| formula | space group | case | method | remark | result |
|---|---|---|---|---|---|
| Al2AuRhTi2 | P-6m2 | - | r²SCAN | - | largest spin moment within a sphere 0.48 μB |
| BeCuSn2As4 | I-4 | - | r²SCAN | - | formation energy -0.1 eV per atom |
| TiN(001) on MgAl2O4(001) (spinel structure) | - | - | r2SCAN+rVV10 | this method failed a lab check: a work of adhesion's change between two substrates | work of separation 2.38 J/m²; work of adhesion (at most twice the metal's surface energy) 2.38 J/m² |
| Ge4Se3S | P-1 | - | Boltzmann equation in r2SCAN+rVV10 | - | share of the lattice thermal conductivity that is tunnelling between modes at 300 K by the Boltzmann equation in r2SCAN 3.00 %; ratio of the best direction's lattice thermal conductivity to the worst's at 300 K by the Boltzmann equation in r2SCAN 4.68; lattice thermal conductivity in its worst direction at 300 K by the Boltzmann equation in r2SCAN 1.51 W/(m K); mean width of the phonons, as a share of their frequency, at 300 K by the Boltzmann equation in r2SCAN 1.00 %; mean lattice thermal conductivity at 300 K by the Boltzmann equation in r2SCAN 3.99 W/(m K) |
| HgTe (mercury(II) telluride) | P42/mnm | (110) surface | r2SCAN+rVV10 | - | surface energy 0.2 J/m² |
| CoNiCa2N2 | P42/mnm | - | r²SCAN | - | mean Bader charge (Ca) 1.43 e; mean Bader charge (Ni) 0.08 e; mean Bader charge (Co) 0.16 e; mean Bader charge (N) -1.55 e |
| Nb3MnO6 | C2/m | - | r2SCAN+U | - | hole mass (at 3° from a) 1.4 m_e; hole mass (along b) 4.1 m_e; hole mass (at 3° from the normal to the ab plane) 9.7 m_e |
| Sc6As2S | C2/m | - | r²SCAN | - | elastic constant (C46) -7.7 GPa |
| PtTeBr2 | P-1 | - | r2SCAN+rVV10 | - | exfoliation energy 20.4 meV/Å²; exfoliation energy 70 meV/atom; layer ionisation energy 6.76 eV |
| Ga2Au4Mg2Sr3 | P-3m1 | - | r²SCAN | - | reflectance (450 nm) 69 %; reflectance (550 nm) 69 %; reflectance (633 nm) 66 %; reflectance (650 nm) 65 % |
| MoW2TlO8 | P-3m1 | - | HSE06 | - | calculated least direct gap 2.88 eV |
| In2Ru2LaC | P4/mmm | - | LDA | - | calculated band gap 0.0 eV |
| VMoIrCu | Pmmm | - | MS-PBEl | - | formation energy -0.2 eV per atom |
| ScAgGeS3 | Pnma | - | HSE06 | - | calculated band gap 1.7 eV |
| AlLa3Ge | Fmmm | - | r²SCAN | - | mean interband ε2 from 800 to 2500 nm 37 |
| MgCaS2 | R-3m | - | r²SCAN | - | bulk over shear modulus 1.53; longitudinal sound speed 7.03 km/s; transverse sound speed 4.15 km/s; mean sound speed 4.60 km/s; Debye temperature 502 K; minimum lattice thermal conductivity 1.1 W/(m K) |
| hexagonal dipalladium silicide | - | - | r²SCAN | - | mean interband ε2 from 800 to 2500 nm 19 |
| Sc2Pd3Au4 | C2/m | - | r²SCAN | - | volume 17 Å³ per atom |
| LiCuS | F-43m | - | PBEsol | - | bulk modulus 77 GPa |
| RhAsP | P21/c | positive charge carriers (holes) | r2SCAN + spin-orbit coupling | The undoped crystal's own electrons and holes change the coefficient by 10 μV/K or more up to 10¹⁸ per cm³ at 600 K and up to 10¹⁹ at 900 K, and the second set's often at heavier doping and lower temperature too. Those values hang on the gap, and on giving electrons and holes the same relaxation time. r2SCAN usually makes a gap too narrow. HSE06 gives these bands a gap of 0.87 eV | Seebeck coefficient at 900 K (doping 1e+18 per cm³) 247 μV/K; Seebeck coefficient at 900 K (doping 1e+19 per cm³) 335 μV/K; Seebeck coefficient at 900 K (doping 1e+20 per cm³) 270 μV/K; Seebeck coefficient at 900 K (doping 1e+21 per cm³) 121 μV/K |
| amorphous SiO2 | - | Br on O's site, mean over sites | HSE06 | this method missed its lab check; a learned potential made the glass; HSE06 spreads holes too much in silica; only 1 of 6 sites gave a value | vertical level above valence band (charge 0 to +1) 2.50 eV; vertical level below conduction band (charge 0 to +1) 5.06 eV; vertical level above valence band (charge 0 to -1) 7.49 eV; vertical level below conduction band (charge 0 to -1) 0.07 eV |
| BeCaO2 | I-42d | - | DD-RSH-CAM | - | calculated excess of the least direct gap over the band gap by DD-RSH-CAM 0.00 eV |
| Zn2Hg2CdSe5 | R3m | - | PBEsol | without LO-TO splitting | highest zone-center phonon 221 cm⁻¹ |
| YTa7O19 (yttrium heptatantalate) | P-6c2 | - | r²SCAN | - | largest shear thickness coupling k2 0.1 %; largest clamped film e31f 0.14 C/m²; largest harvesting figure 0.07 GPa |